In$_4$AlGaTe$_2$Se$_4$ (space group Cm) | rev-vdW-DF2 | cell volume (24 atoms): 727.5 Å³